First-principles data

Calculations on a trigonal As4 Ca1 Mg5(0001) slab (space group P3̄m1) (top layer half a layer of Mg, then As) with r2SCAN meta-GGA yield a surface energy σ of 0.57 J/m2.
With r2SCAN meta-GGA, we obtain for cubic Mn4 N12 O1 P6 (space group I4̄3m) an elastic modulus c11 of 232 GPa, an elastic modulus c12 of 122 GPa and an elastic modulus c44 of 90.2 GPa.
With r2SCAN+rVV10, we obtain for orthorhombic Cl1 Cu1 Pd1 Se2 (space group Pnma) an energy relative to the most stable decomposition products of 8 meV per atom.
With r2SCAN meta-GGA, we obtain for orthorhombic Pt1 Rh4 V3 (space group Pmma) a net magnetization of 0.00 μ_B/atom.
Calculations on an Al_Sn center in orthorhombic Al4 O7 Sn1 (space group Pmn2₁) (optimal growth conditions for forming the defect) with r2SCAN with HSE06 band edges yield a defect formation energy E^f for a mid-gap Fermi level of 2.64 eV.
With r2SCAN meta-GGA, we obtain for orthorhombic Pd1 Sc3 Si2 (space group Pnma) a ħω_p of 1.68 eV, an rms band velocity at the Fermi level of 2.07 ×10⁵ m/s, a resistivity–mean free path product (ρλ) of 38.9 ×10⁻¹⁶ Ω m², a plasma frequency along the direction where it is lowest of 1.32 eV, a largest intraband plasma frequency of 2.22 eV and a product of bulk resistivity and mean free path (ρ0λ) along the optimal axis of 23.6 ×10⁻¹⁶ Ω m².
With r2SCAN+rVV10, we obtain for orthorhombic As1 In4 P3 (space group Amm2) (at 600 kelvin) an upper cut-off frequency enclosing 50% of the integrated spectral thermal conductivity κ(ω) of 40 cm^-1 and an upper cut-off frequency enclosing 90% of the integrated spectral thermal conductivity κ(ω) of 87 cm^-1.
With r2SCAN with spin–orbit coupling, we obtain for monoclinic Ag1 Mn2 Se4 (space group P2/m) a μ_orb of Ag (spins ∥ b) of 0.008 μ_B.
With r2SCAN meta-GGA, we obtain for tetragonal As1 Ba4 Bi1 O1 (space group I4mm) a me* of 0.25 m₀.
Calculations on HfTaPt10 (space group C2/m) (-3% biaxial strain in the (001) plane, other dimensions held) with r2SCAN meta-GGA yield a theoretical bandgap energy of 0.00 eV.
With r2SCAN+rVV10 with HSE06 band edges, we obtain for a film of Ba₃In₂O₆(001) (I4/mmm) on LaSeF(101̄0) (P6₃/mmc) a VBO (Ba₃In₂O₆ − LaSeF) of -0.636 eV and a CBO (Ba₃In₂O₆ − LaSeF) of -0.968 eV.
With r2SCAN meta-GGA, we obtain for MgRhGe (space group I4/mmm) an EFG Vzz (Mg) of -1.20 ×10²¹ V/m², an electric field gradient asymmetry η at the magnesium nucleus of 0.00, a Mg quadrupolar coupling constant CQ (absolute value) of 5.78 MHz, a position of the highest-frequency peak in the magnesium NQR spectrum of 1.73 MHz, an EFG Vzz (Rh) of 1.97 ×10²¹ V/m² and an electric field gradient asymmetry η at the rhodium nucleus of 0.40.